DFT results

Q: What does r2SCAN give for Ti5Ge3 (P6_3/mcm)?
A: The imaginary part of the interband dielectric function at 0.5 eV is 49, the imaginary part of the interband dielectric function at 0.75 eV is 34, the imaginary part of the interband dielectric function at 1 eV is 27, the imaginary part of the interband dielectric function at 1.25 eV is 26, the imaginary part of the interband dielectric function at 1.5 eV is 28 and the imaginary part of the interband dielectric function at 2 eV is 23.

Q: What does r2SCAN+rVV10 give for CaSn2P2 (R-3m)?
A: The imaginary part of the interband dielectric function at 3 eV is 22 and the imaginary part of the interband dielectric function at 5 eV is 11.

Q: What does r2SCAN give for Ta8B11 (Imm2)?
A: The imaginary part of the interband dielectric function at 3 eV is 17 and the imaginary part of the interband dielectric function at 5 eV is 11.

Task: estimate the r2SCAN result for Ti4Al2CN (P-3m1).
Answer: imaginary part of the interband dielectric function at 3 eV 14 and imaginary part of the interband dielectric function at 5 eV 15

Task: estimate the r2SCAN result for TiCu4Au (F-43m).
Answer: imaginary part of the interband dielectric function at 0.5 eV 46, imaginary part of the interband dielectric function at 0.75 eV 79, imaginary part of the interband dielectric function at 1 eV 47, imaginary part of the interband dielectric function at 1.25 eV 42, imaginary part of the interband dielectric function at 1.5 eV 25 and imaginary part of the interband dielectric function at 2 eV 24

Q: What does r2SCAN give for ErAgSn (P-62m)?
A: The imaginary part of the interband dielectric function at 0.5 eV is 18, the imaginary part of the interband dielectric function at 0.75 eV is 16, the imaginary part of the interband dielectric function at 1 eV is 19, the imaginary part of the interband dielectric function at 1.25 eV is 24, the imaginary part of the interband dielectric function at 1.5 eV is 23 and the imaginary part of the interband dielectric function at 2 eV is 19.

Task: estimate the r2SCAN result for ZrVB2 (Amm2).
Answer: imaginary part of the interband dielectric function at 0.5 eV 61, imaginary part of the interband dielectric function at 0.75 eV 31, imaginary part of the interband dielectric function at 1 eV 29, imaginary part of the interband dielectric function at 1.25 eV 28, imaginary part of the interband dielectric function at 1.5 eV 26 and imaginary part of the interband dielectric function at 2 eV 21

Q: What does r2SCAN give for ZrPdP (Pnma)?
A: The imaginary part of the interband dielectric function at 3 eV is 16 and the imaginary part of the interband dielectric function at 5 eV is 8.3.

Task: estimate the r2SCAN result for ScPd2Au2 (C2/m).
Answer: imaginary part of the interband dielectric function at 3 eV 16 and imaginary part of the interband dielectric function at 5 eV 6.3

Q: What does r2SCAN give for SrMg2InSn2 (P-3m1)?
A: The imaginary part of the interband dielectric function at 3 eV is 15 and the imaginary part of the interband dielectric function at 5 eV is 4.5.

Task: estimate the r2SCAN result for NiRh3Al4 (P4/mmm).
Answer: imaginary part of the interband dielectric function at 3 eV 10 and imaginary part of the interband dielectric function at 5 eV 5.6

Task: estimate the r2SCAN result for Ir9In5B4 (P-62m).
Answer: imaginary part of the interband dielectric function at 3 eV 14 and imaginary part of the interband dielectric function at 5 eV 8.5